- Ca6 N1 P3 (space group R3̄): r²SCAN+rVV10 electrons per atom (filled shells, P 3p) 5.0, band centre from the valence band top (filled shells, P 3p) -0.90 eV, electrons per atom (filled shells, N 2p) 4.9, band centre from the valence band top (filled shells, N 2p) -0.93 eV
- C₃₄H₂₈O₁₆ (space group P1̄): r²SCAN+rVV10 electrons per atom (filled shells, C 2p) 2.5, band centre from the valence band top (filled shells, C 2p) -5.86 eV, electrons per atom (filled shells, H 1s) 0.7, band centre from the valence band top (filled shells, H 1s) -5.86 eV, electrons per atom (filled shells, O 2p) 4.3, band centre from the valence band top (filled shells, O 2p) -4.64 eV